Calculated properties

Calculations on Ta3Zn3N (tantalum zinc nitride) (space group Fd-3m, cubic) with DFT (r2SCAN) yield an elastic constant (C11) of 347 GPa, an elastic constant (C12) of 131 GPa and an elastic constant (C44) of 129 GPa.

With rVV10, we obtain for Se4Sn3Te2 (space group P-3m1, trigonal) a volume of 29 Å³/atom.